La3Ir7Cu2 (space group R-3m); r²SCAN; unscreened intraband plasma energy 2.50 eV; lowest of the three principal unscreened plasma energies 2.09 eV; lowest plasmon energy ħω_pl 12.98 eV; plasmonic figure of merit −ε′/ε″ at 633 nm 0.33; solar absorptance α_s (opaque) 36 %; visible light transmittance of a 10 nm film 18 %
BaHg(SeO3)2 (space group R-3, No. 148); r²SCAN; average Ba Bader charge 1.73 e; average Hg Bader charge 1.12 e; average Se Bader charge 1.98 e; average O Bader charge -1.14 e
Nb3N4 (space group C2/m, No. 12); r²SCAN; mean atomic volume 11.7 Å³ per atom
Ba2Ga (space group I4/mmm, No. 139); r²SCAN+rVV10; magnetic moment at the Ga site -0.06 μB
CuFeBr2Cl2 (space group P1, No. 1); r²SCAN+U+rVV10; 3d orbital population per Cu atom (occupied states) 9.7; centre of gravity of the occupied Cu 3d states with respect to the top of the valence band -0.76 eV; 3d orbital population per Fe atom (occupied states) 6.0; centre of gravity of the occupied Fe 3d states with respect to the top of the valence band -6.23 eV; 4p orbital population per Br atom (occupied states) 5.5; centre of gravity of the occupied Br 4p states with respect to the top of the valence band -2.84 eV
CdI2-type VI2 (space group P-3m1, No. 164); r²SCAN+U+rVV10; conduction-band density-of-states effective mass 8.8 mₑ; effective density of states in the conduction band at 300 K 6.5e+20 per cm³; E(next same-spin CB) − E(lowest CB) 0.00 eV; effective mass (holes) 5.3 mₑ; effective hole mass for density of states calculations 4.6 mₑ; N_V (300 K) 2.4e+20 per cm³
Mo3B2 (space group Immm); r²SCAN; average Bader volume of Mo 13.5 Å^3; average Bader volume of B 8.7 Å^3
MgCu2-type DyAl2; r²SCAN; unscreened intraband plasma energy 3.71 eV; lowest plasmon energy ħω_pl 14.78 eV; solar absorptance α_s (opaque) 41 %; visible light transmittance of a 10 nm film 14 %; absorptive part ε_2 of the interband dielectric function averaged from 800 to 2500 nm 33
MoTlOCl4 (space group C2), +1.5% biaxial strain in the (100) plane, other dimensions held; vdW-DF-C09; largest single-site spin moment (m_max) 0.735 μB; E_strain 2.295 meV atom⁻¹; ⟨σ_∥⟩ (tension positive) 1.078 GPa
NiVO4 (space group Cm); r²SCAN+U; elastic shear modulus 52.3 GPa; E-modulus 137 GPa; negative ratio of transverse to axial strain 0.31; crystal density 4.86 g/cc; bulk modulus (K) 99.8 GPa; A_U 4.3
CrP2O7 (space group P21/c); r²SCAN+U; conduction-band density-of-states effective mass 5.7 mₑ; effective density of states in the conduction band at 300 K 3.4e+20 per cm³; E(next same-spin CB) − E(lowest CB) 0.00 eV; energy separation to the opposite-spin conduction band minimum 1.95 eV; effective mass (holes) 7.3 mₑ; effective hole mass for density of states calculations 6.3 mₑ
TlSnS3 (space group P-1, No. 2); r²SCAN+rVV10; 3p orbital population per S atom (occupied states) 4.5; centre of gravity of the occupied S 3p states with respect to the top of the valence band -2.49 eV
RbIn5S8 (space group C2/m, No. 12), S_In, Wyckoff site 4i, x = 0.21, y = 0, z = 0.84; r²SCAN with HSE06 band edges (remark: further charges may be stable); trap level E_t − E_v (+/-) 1.46 eV; trap depth E_c − E_t (+/-) 0.87 eV
IrInSn2 (space group Cmcm, No. 63); r²SCAN; second-order elastic constant C44 54.8 GPa; second-order elastic constant C55 49.5 GPa; second-order elastic constant C66 26.1 GPa
ThRhGa (space group P-62m, No. 189), dilute Co solute; r²SCAN (remark: it replaces Rh; with a chemical potential of -1.51 eV for the replaced atom); enthalpy of dissolution of the solute from its elemental form -0.06 eV
CaAu2F8 (space group I422, No. 97), electrons; HSE06 with spin–orbit coupling; thermopower S with 1e+18 carriers/cm³ at 900 K -814 μV K⁻¹; thermopower S with 1e+19 carriers/cm³ at 900 K -616 μV K⁻¹; thermopower S with 1e+20 carriers/cm³ at 900 K -417 μV K⁻¹; thermopower S with 1e+21 carriers/cm³ at 900 K -221 μV K⁻¹
SrCeBr6 (space group C2/m); r²SCAN+rVV10 shifted to the HSE06 gap; calculated energy difference ΔE (absorption onset minus band gap) 0.16 eV; optical absorption edge at 10 μm⁻¹ (direct transitions only) 2.66 eV; α_direct at λ = 589 nm 0.00 per μm; theoretical maximum power conversion efficiency of a 0.5 μm thick solar cell from direct absorption 11.1 %
CsNi2F6 (space group Fd-3m, No. 227); r²SCAN+U; second-order elastic constant C11 114 GPa; second-order elastic constant C12 46.6 GPa; second-order elastic constant C44 33.4 GPa
Li2CdSTe (space group P3m1, No. 156), +4.5% (0001) biaxial strain, out-of-plane dimension fixed; GGA-PBEsol; m_e* 0.14 mₑ
wurtzite ZnO, Au_Zn; DD-RSH-CAM (remark: further charges may be stable); zero-phonon transition energy for hole capture by the q = -1 defect 2.51 eV; lattice relaxation energy for hole capture by the -1 charge state 0.80 eV; avg. phonon energy (h⁺ capture at q = -1) 49 meV; classical energy barrier for hole capture by multiphonon emission at charge -1 0.92 eV; emission maximum assuming radiative hole capture by a center of charge -1 1.71 eV; free-to-bound emission linewidth at 300 K (hole capture in charge state -1) 0.54 eV
Sr(SCN)2 (space group C2/c, No. 15); r²SCAN; linear pressure coefficient of E_g 13.9 meV/GPa; calculated volumetric deformation potential of the energy gap -0.34 eV; calculated direct band gap deformation potential ∂E_g,dir/∂ln V 0.63 eV; bulk modulus (K) 24.7 GPa
Al2(SeO4)3 (space group R-3, No. 148); r²SCAN; main component V_zz of the EFG tensor at Se 3.56 ×10²¹ V/m²; η_Q(Se) 0.67
Al2At3 (space group I4_1/amd, No. 141); vdW-DF-cx (remark: doubtful: the k-mesh, or the interpolation on it, may be too coarse); electronic DOS in a window of about ±0.2 eV centered on the Fermi energy 0.391 states/eV per atom
ZrVMo2N4 (space group P3m1); PET-MAD-S 1.6 (machine-learned potential) (remark: without LO-TO splitting); highest-frequency Γ mode without LO–TO splitting 570 cm-1
PdSe2 (space group R-3m, No. 166); r²SCAN+rVV10; unscreened intraband plasma energy 2.36 eV; solar absorptance α_s (opaque) 41 %; visible light transmittance of a 10 nm film 17 %; hyperbolic bandwidth 0.00 eV; absorptive part ε_2 of the interband dielectric function averaged from 800 to 2500 nm 31
RhPt2Al3(110) surface (space group P4/mmm, No. 123), 10.3 Å slab; optB86b-vdW (remark: doubtful: it includes the strain energy of another functional's geometry); E_surf 1.55 J/m2
Na2SiO3 (space group Cmc2_1, No. 36); r²SCAN (remark: signs depend on the cell's orientation); electrooptic constant r42 0.17 pm/V; electrooptic constant r51 0.03 pm/V; electrooptic constant r13 0.02 pm/V
NO3Br (space group P2_12_12_1, No. 19); r²SCAN+rVV10 and r²SCAN; frequency of the strongest Raman-active phonon 207 cm-1; area percentage of the strongest Raman peak 35; scattering efficiency per unit path length and solid angle of the strongest Raman peak 2800 ×10⁻⁹ per cm per sr; Raman scattering efficiency dS/dΩ summed over all modes 8100 ×10⁻⁹ per cm per sr; orientationally averaged clamped-ion permittivity 3.52
MnWO4(SeO3) (space group P-3, No. 147); r²SCAN+U+rVV10; crystal density 5.64 g/cc; E_compound − E_competing phases 68 meV atom⁻¹
Ho4Ir7Ge6 (space group Im-3m, No. 229); r²SCAN; unscreened intraband plasma energy 2.54 eV; lowest plasmon energy ħω_pl 17.73 eV; solar absorptance α_s (opaque) 54 %; visible light transmittance of a 10 nm film 18 %; absorptive part ε_2 of the interband dielectric function averaged from 800 to 2500 nm 12
Pbca HfO2(011) on a P-6m2 WC(11-20) substrate; r²SCAN+rVV10 (remark: this method missed its lab check); bulk-crystal DC dielectric constant of the film material in the thickness direction 19.6; bulk high-frequency dielectric constant of the film material along the film normal 4.79
Mn2Pd6Sn (space group P-1, No. 2); r²SCAN; g(E_F) 0.36 per eV per atom